Calculated properties

## Ag$_3$Zn$_2$Ga$_3$ in P$\bar{1}$
r2SCAN meta-GGA results
remark: metallic, and in good metals electrons carry most of the heat
Pugh's ratio B/G: 4.38
P-wave velocity V$_P$: 3.31 km/s
S-wave velocity V$_S$: 1.39 km/s
average sound speed v$_{avg}$: 1.57 km/s
θ$_{Debye}$: 183 K
κ$_L$,min: 0.52 W/mK

## MnAl$_2$ in I4/mmm, nonmagnetic calculation
r2SCAN meta-GGA results
computed electronic band gap: 0.00 eV